According to LAK, CSi2Sn (Fmm2, No. 42) (+2% strain applied along the [001] axis) has a total energy per atom referenced to zero strain of 3.676 meV per atom and a uniaxial stress (tension positive) of 3.218 GPa. At the RPBE level, AgTa2 (P-3m1, No. 164) (fixed Mo2Ag cell) shows a density of states within about 0.2 eV of the Fermi energy of 0.945 states/eV per atom and an average electron speed at the Fermi level of 3.738 10⁵ m/s. At the PBEsol level, GeMg4Pb (P4/mmm, No. 123) shows a cell volume per atom of 23.9 Å³ per atom. At the HSE06 level, BaCoH6Li (Cm, No. 8) shows a computed smallest direct gap of 4.36 eV. At the PBE level, BLaPt3 (Pm-3m, No. 221) shows a ΔE_f of -0.68 eV per atom. According to r2SCAN, ClKO4SZn (P4/n, No. 85) has a cell volume per atom of 16.8 Å³ per atom. At the r2SCAN+U level, K7Mn7O18Sb3 (P-1, No. 2) shows a ρ of 4.55 g cm⁻³ and a decomposition energy ΔE_d (compound minus competing phases) of 38 meV per atom. According to PBEsol, ordered K0.75Na0.25Br (Pm-3m, No. 221) has a polycrystalline shear modulus in the Voigt-Reuss-Hill approximation of 8.69 GPa, a VRH Young's modulus of 22.20 GPa, a highest phonon frequency at q = 0 for the cell used in the calculation of 139.1 1/cm, an energy relative to the composition-weighted average of NaBr and KBr in their Fm-3m forms of 24.73 meV per atom, a ν (Hill average) of 0.277 and a polycrystalline longitudinal sound velocity of 3.133 km s⁻¹. According to r2SCAN, HgPtSc (F-43m, No. 216) has a ρ of 11.14 g cm⁻³, an energy of cohesion of 4.09 eV per atom and a DOS at E_F of 0.51 per eV per atom. According to r2SCAN, AuGd4NO4 (P-3m1, No. 164) has a ΔE_f of -2.80 eV per atom. According to r2SCAN+rVV10, HfTaTe (P4/nmm, No. 129) has a largest principal plasma frequency of 3.64 eV and a range of the plasma energy ħω_p over all directions (highest minus lowest) of 2.13 eV. According to the RPA on the volume (on PBEsol's orbitals), CsRbAt2 (P4/mmm) has a V_RPA of 47.41 Å³ per atom. At the r2SCAN level, CdCsCuSe2 (I-4m2, No. 119) (remark: the crystal is unstable) shows an exothermicity of the O2 uptake reaction of 4.47 eV per molecule. According to r2SCAN+U, BaBiLaMnO6 (P2_1, No. 4) has a ρ of 7.43 g cm⁻³ and a decomposition energy ΔE_d (compound minus competing phases) of 70 meV per atom. At the r2SCAN+U level, Cr2F7 (Imma, No. 74) shows a maximum on-site magnetic moment of 2.39 μ_B, a volume magnetization μ_0M of 0.19 T and an energy of the lowest non-ferromagnetic order relative to the ferromagnetic state of -9 meV per magnetic atom. At the PBEsol level, MoSi2-type PdTi2 (-0.75% equibiaxial strain in (001)) shows a lowest q = 0 optical phonon frequency ν_opt (minus sign if imaginary) of 158.2 1/cm, a basal-plane ρ_e-ph at 300 K of 14.32 μΩ-cm, a ρ_ph(300 K) along c of 17.81 μΩ-cm, a dimensionless electron–phonon coupling λ_el-ph of 0.296 and a mean free path of electrons at 300 K of 7.891 nm.